First-principles data

With rev-vdW-DF2, we obtain for Ba2AgAu4Bi3 (space group P-4m2) a conventional cell volume (Z = 1) of 286.6 Å³.